Simulation summary

Q: What does GGA-PBE give for PtRhHfSc (F-43m)?
A: The magnetic moment is 0.00 μB/formula unit.

Q: What does r²SCAN+rVV10 give for CrTe3 (P21/c)?
A: The magnetic moment is 0.00 μB/formula unit.

Task: estimate the r²SCAN result for Mn5Rh6Ge (Immm).
Answer: magnetic moment 0.00 μB/formula unit

Task: estimate the r²SCAN+rVV10 result for Ca₃Ge₃H₂ (Cmcm).
Answer: magnetic moment 0.00 μB/formula unit

Task: estimate the r²SCAN result for AuPtCa₂ (P4/mmm).
Answer: magnetic moment 0.00 μB/formula unit

Task: estimate the r²SCAN result for V₂La₂O₃Te₂ (I4/mmm).
Answer: magnetic moment 0.00 μB/formula unit

Task: estimate the r²SCAN+rVV10 result for ThPrAsTe (R3m) (remark: 4f moments left out).
Answer: magnetic moment 0.00 μB/formula unit

Q: What does r²SCAN+U give for SrMn2(P2O7)2 (P-1)?
A: The magnetic moment is 0.00 μB/formula unit.

Q: What does r²SCAN give for CaLi₂F₄ (Cmcm)?
A: The magnetic moment is 0.00 μB/formula unit.

Q: What does GGA-PBE give for Cu₃LaS₃ (Cmcm)?
A: The magnetic moment is 0.00 μB/formula unit.

Task: estimate the HSE result for SrBa₃O₄ (Pm-3m).
Answer: magnetic moment 0.00 μB/formula unit

Q: What does r²SCAN give for pyrite-type MnSe2 (Pa-3)?
A: The magnetic moment is 0.00 μB/formula unit.

Task: estimate the GGA-PBE result for Lu₂Gd₂Ba₃O₉ (R3).
Answer: magnetic moment 0.00 μB/formula unit

Q: What does r²SCAN+rVV10 give for Pb₂₁V₇O₅₅P₇Te (R3)?
A: The magnetic moment is 0.00 μB/formula unit.

Q: What does r²SCAN give for copper chromium disulfide (CuCrS₂) (R3m)?
A: The magnetic moment is 0.00 μB/formula unit.

Q: What does GGA-PBEsol give for Ni₃Co₃Fe₂ (Pmmm) (remark: another spin order may be lower)?
A: The magnetic moment is 12.00 μB/formula unit.

Q: What does r²SCAN give for DyAl3 (Pm-3m) (remark: other calculations of this phase find no net moment)?
A: The magnetic moment is 4.68 μB/formula unit.

Q: What does r²SCAN+U+rVV10 give for SnMnMg₂O₆ (R-3)?
A: The magnetic moment is 0.00 μB/formula unit.

Q: What does HSE03 give for CrSeTe (P3m1)?
A: The magnetic moment is 2.47 μB/formula unit.

Q: What does HSE give for Nd₂Te₄O₁₁ (C2/c) (remark: 4f moments left out)?
A: The magnetic moment is 0.00 μB/formula unit.

Task: estimate the r²SCAN result for potassium hexafluoroniobate(V) (KNbF₆) (P4₂/mcm).
Answer: magnetic moment 0.00 μB/formula unit

Task: estimate the r²SCAN result for TiCo8 (I4/mmm) (remark: doubtful).
Answer: magnetic moment 12.13 μB/formula unit

Task: estimate the r²SCAN result for Ga₄CuBa₄ (P4₂/nmc).
Answer: magnetic moment 0.88 μB/formula unit

Q: What does r²SCAN give for Nb₂PaCaO₈ (I-4)?
A: The magnetic moment is 0.00 μB/formula unit.